Calculated properties

Task: estimate the HSE result for Hf4PbC2Se in P-6m2.
Answer: cell volume V (Z = 1) 134.8 Å³

Task: estimate the r²SCAN result for Ca2CuGe in Amm2.
Answer: cell volume V (Z = 2) 196.5 Å³

Q: What does EAM (force field) give for FeCo3Pd in P-1?
A: The cell volume V (Z = 4) is 241.9 Å³.

Task: estimate the r²SCAN result for triclinic silver dimolybdate.
Answer: cell volume V 297.3 Å³ and number of atoms in the cell 22

Task: estimate the HSE result for Ta2W2Ru in Fmmm.
Answer: cell volume V (20 atoms) 322.7 Å³

Q: What does EAM (force field) give for FeCo4PtNi6 in Immm?
A: The cell volume V is 268.2 Å³ and the number of atoms in the cell is 24.

Task: estimate the mBEEF result for UPdAu4 in F-43m.
Answer: cell volume V 438.8 Å³, number of atoms in the cell 24 and volume per atom 18.28 Å³

Q: What does r²SCAN give for HfCuAg2 in P4?
A: The cell volume V is 1382 Å³ and the number of formula units Z is 20.

Task: estimate the r²SCAN result for Ga6Al2As7Sb in Cm.
Answer: cell volume V 752.5 Å³ and number of formula units Z 2

Task: estimate the MS0 result for K2SBr3Cl3 in Fmm2.
Answer: cell volume V (Z = 4) 1039 Å³ and volume per atom 28.86 Å³

Task: estimate the r²SCAN result for Ta3Nb4 in I4/mmm.
Answer: cell volume V (14 atoms) 252.6 Å³ and volume per atom 18.04 Å³

Task: estimate the r²SCAN result for GeS2 in I-42d.
Answer: cell volume V (12 atoms) 289.3 Å³ and volume per atom 24.11 Å³

Q: What does r²SCAN give for Sc3RhGa2AlGe2 in Amm2?
A: The cell volume V is 310.1 Å³ and the number of formula units Z is 2.

Task: estimate the MS2 result for ZrAuCu2 in Pmm2.
Answer: cell volume V (Z = 1) 61.23 Å³

Q: What does PET-MAD-S 1.6 (machine-learned potential) give for HfNb2TiO8 in Pm?
A: The cell volume V is 139.9 Å³ and the number of formula units Z is 1.

Task: estimate the PBE+D3(BJ) result for InGaSe2 in P-3m1.
Answer: cell volume V 215.4 Å³ and number of atoms in the cell 8